Ni₈Si₂Zn (space group Immm) by r²SCAN → imaginary dielectric function ε2 (interband only) at 3 eV 8.2, imaginary dielectric function ε2 (interband only) at 5 eV 6.9
Ge₂MnRh₃ (space group P6₃/mmc) by r²SCAN → imaginary dielectric function ε2 (interband only) at 0.5 eV 55, imaginary dielectric function ε2 (interband only) at 0.75 eV 36, imaginary dielectric function ε2 (interband only) at 1 eV 35, imaginary dielectric function ε2 (interband only) at 1.25 eV 24, imaginary dielectric function ε2 (interband only) at 1.5 eV 23, imaginary dielectric function ε2 (interband only) at 2 eV 19
CdBiSb (space group C2) by r2SCAN+rVV10 → imaginary dielectric function ε2 (interband only) at 0.5 eV 47, imaginary dielectric function ε2 (interband only) at 0.75 eV 38, imaginary dielectric function ε2 (interband only) at 1 eV 46, imaginary dielectric function ε2 (interband only) at 1.25 eV 49, imaginary dielectric function ε2 (interband only) at 1.5 eV 49, imaginary dielectric function ε2 (interband only) at 2 eV 39
AsGeZr₂ (space group R3̄m) by r²SCAN → imaginary dielectric function ε2 (interband only) at 3 eV 14, imaginary dielectric function ε2 (interband only) at 5 eV 10
Au₃Ca₂GaGe₄ (space group P4̄m2) by r²SCAN → imaginary dielectric function ε2 (interband only) at 3 eV 14, imaginary dielectric function ε2 (interband only) at 5 eV 6.4
AlGaTh (space group P6̄m2) by r²SCAN → imaginary dielectric function ε2 (interband only) at 0.5 eV 70, imaginary dielectric function ε2 (interband only) at 0.75 eV 46, imaginary dielectric function ε2 (interband only) at 1 eV 35, imaginary dielectric function ε2 (interband only) at 1.25 eV 32, imaginary dielectric function ε2 (interband only) at 1.5 eV 35, imaginary dielectric function ε2 (interband only) at 2 eV 22
GaZr₅ (space group P6̄2m) by r²SCAN → imaginary dielectric function ε2 (interband only) at 3 eV 17, imaginary dielectric function ε2 (interband only) at 5 eV 8.8
KLiLaTe4 (space group P4/nmm) by r2SCAN+rVV10 → imaginary dielectric function ε2 (interband only) at 3 eV 3.9, imaginary dielectric function ε2 (interband only) at 5 eV 8.4
HfCuSn (space group P63mc) by r²SCAN → imaginary dielectric function ε2 (interband only) at 3 eV 14, imaginary dielectric function ε2 (interband only) at 5 eV 11
AuGaHfPd (space group F4̄3m) by r²SCAN → imaginary dielectric function ε2 (interband only) at 0.5 eV 15, imaginary dielectric function ε2 (interband only) at 0.75 eV 19, imaginary dielectric function ε2 (interband only) at 1 eV 28, imaginary dielectric function ε2 (interband only) at 1.25 eV 26, imaginary dielectric function ε2 (interband only) at 1.5 eV 30, imaginary dielectric function ε2 (interband only) at 2 eV 16
CuGe₂Pd₃ (space group Ibam) by r²SCAN → imaginary dielectric function ε2 (interband only) at 0.5 eV 49, imaginary dielectric function ε2 (interband only) at 0.75 eV 43, imaginary dielectric function ε2 (interband only) at 1 eV 29, imaginary dielectric function ε2 (interband only) at 1.25 eV 23, imaginary dielectric function ε2 (interband only) at 1.5 eV 22, imaginary dielectric function ε2 (interband only) at 2 eV 16
B₆Ta₂Y (space group P6/mmm) by r²SCAN → imaginary dielectric function ε2 (interband only) at 0.5 eV 55, imaginary dielectric function ε2 (interband only) at 0.75 eV 31, imaginary dielectric function ε2 (interband only) at 1 eV 22, imaginary dielectric function ε2 (interband only) at 1.25 eV 19, imaginary dielectric function ε2 (interband only) at 1.5 eV 15, imaginary dielectric function ε2 (interband only) at 2 eV 15
AuCa₂Zn₃ (space group Fmmm) by r²SCAN → imaginary dielectric function ε2 (interband only) at 3 eV 5.6, imaginary dielectric function ε2 (interband only) at 5 eV 5.8
Bi₄Pd₅ (space group I4/m) by r²SCAN → imaginary dielectric function ε2 (interband only) at 3 eV 11, imaginary dielectric function ε2 (interband only) at 5 eV 5.2
CuGe2SiP4 (space group I-42m) by r²SCAN → imaginary dielectric function ε2 (interband only) at 3 eV 14, imaginary dielectric function ε2 (interband only) at 5 eV 13
AcIn₂Mg₆ (space group P4/mmm) by r²SCAN → imaginary dielectric function ε2 (interband only) at 0.5 eV 71, imaginary dielectric function ε2 (interband only) at 0.75 eV 47, imaginary dielectric function ε2 (interband only) at 1 eV 49, imaginary dielectric function ε2 (interband only) at 1.25 eV 55, imaginary dielectric function ε2 (interband only) at 1.5 eV 35, imaginary dielectric function ε2 (interband only) at 2 eV 23